Computed values

| compound | space group | case | theory | result |
|---|---|---|---|---|
| MoGeAs | P3212 | - | PBEsol | density of states N(E) averaged over approximately EF ± 0.2 eV 0.697 states/eV per atom |
| C2GeInSc4 | P-6m2 | - | HSE06 | density of states N(E) averaged over approximately EF ± 0.2 eV 0.193 states/eV per atom |
| MgScAuCu | F-43m | - | LDA | density of states N(E) averaged over approximately EF ± 0.2 eV 0.553 states/eV per atom; average electron speed at the Fermi level 5.946 10⁵ m/s |
| BaPd2Sn2 | P4/nmm | - | r2SCAN+D3(BJ)-ATM | density of states N(E) averaged over approximately EF ± 0.2 eV 0.534 states/eV per atom |
| AlCo3 | Fm-3m | (110) face, 5.9-Å-thick slab | PBEsol | density of states N(E) averaged over approximately EF ± 0.2 eV 1.248 states/eV per atom; spin polarisation in the vicinity of the Fermi level -66.36 %; maximum local spin moment 1.852 Bohr magnetons |
| Mo2S4Ta | C2/m | - | MS-PBEl | density of states N(E) averaged over approximately EF ± 0.2 eV 0.335 states/eV per atom |
| Ba2MnO2Sb2Zn2 | I4/mmm | - | HSE06 | density of states N(E) averaged over approximately EF ± 0.2 eV 0.019 states/eV per atom; maximum local spin moment 4.380 Bohr magnetons |
| In2OTi6 | P-3m1 | initially C2/m | optB88-vdW | density of states N(E) averaged over approximately EF ± 0.2 eV 1.110 states/eV per atom; ΔE relative to P-3m1 0.00 meV per atom |
| NbSi | Pnma | - | LDA | density of states N(E) averaged over approximately EF ± 0.2 eV 0.573 states/eV per atom |
| PdPtCl6 | R-3 | - | PBEsol | density of states N(E) averaged over approximately EF ± 0.2 eV 0.858 states/eV per atom; G_Hill 7.73 GPa; Young's modulus (Voigt–Reuss–Hill average) 21.77 GPa; elastic stiffness constant C11 49.34 GPa; elastic stiffness constant C12 24.63 GPa; elastic stiffness constant C13 34.35 GPa |
| CoPtY2 | P4/mmm | in the unit cell of Y2CoNi | PBEsol | density of states N(E) averaged over approximately EF ± 0.2 eV 0.572 states/eV per atom; average electron speed at the Fermi level 4.921 10⁵ m/s; spin polarisation in the vicinity of the Fermi level -10.14 %; G_Hill 46.93 GPa; Young's modulus (Voigt–Reuss–Hill average) 125.8 GPa; elastic stiffness constant C11 193.3 GPa |
| GaNi3 | I4/mmm | - | HISS | density of states N(E) averaged over approximately EF ± 0.2 eV 0.390 states/eV per atom; average electron speed at the Fermi level 5.592 10⁵ m/s |